DFT results

formula & space group & system & theory & remark & result \\
\hline
WC-type ZrSe & P-6m2 & - & PBEsol & - & ω_max(Γ) of the simulation cell 254.4 cm⁻¹ \\
Cu4HfRh & F-43m & - & r2SCAN & - & N(E_F) with SOC 0.74 per eV per atom; atomisation energy per atom including spin-orbit effects 4.78 eV per atom \\
NbO6TaZn & P21212 & - & HSE06 & - & computed E_g (direct) 5.11 eV; computed band gap including spin-orbit coupling 5.06 eV; computed lowest direct energy gap with spin–orbit effects 5.09 eV \\
LaNiP & I41md & - & MACE-MPA-0 (machine-learned potential) & - & lowest zone-centre optic mode frequency (negative when imaginary) 84.14 cm⁻¹ \\
Ga5N3P2 & R3m & - & HSE06 & - & DOS within ~0.4 eV of E_F 0.034 states/eV per atom \\
Cl6Cs2Cu2Mn & C2/m & - & r²SCAN+U+rVV10 & - & energy above the convex hull 35 meV per atom; volumetric mass density 3.84 g/cc \\
AmCl3 & P63/m & - & r2SCAN & - & 6d orbital population per Am atom (occupied states) 1.7; 5f orbital population per Am atom (occupied states) 6.2; barycentre of the filled part of the Am 5f band referenced to the valence band edge E_v -0.80 eV; 3p orbital population per Cl atom (occupied states) 5.3; barycentre of the filled part of the Cl 3p band referenced to the valence band edge E_v -2.47 eV \\
corundum-type V2O3 & R-3c & -3.6% biaxial strain in the (10-10) plane & PBEsol & doubtful; without LO-TO splitting & highest Γ-point phonon frequency 672 cm⁻¹ \\
InKPSb3 & P21/m & - & r2SCAN & - & net spin moment 0.00 μB/atom \\
Cs2FeGaS4 & C2 & - & r²SCAN+rVV10 & - & energy above the convex hull 60 meV per atom; cohesive energy E_c 3.86 eV per atom; volumetric mass density 3.62 g/cc \\
BiTe & Fm-3m & +1.5% biaxial (001) strain at constant perpendicular cell length & r²SCAN+D3(BJ) & - & DOS within ~0.2 eV of E_F 0.783 states/eV per atom; average Fermi velocity 11.82 10⁵ m/s; E(ε) − E(0) 6.677 meV per atom; average in-plane normal stress (+ tensile, − compressive) 1.914 GPa \\
Zn3Mo–a-ZrO2 interface & - & - & r2SCAN & a learned potential made the glass & vacuum work function of the electrode cleaved from the insulator 4.078 eV; unrelaxed W_sep 1.151 J m-2 \\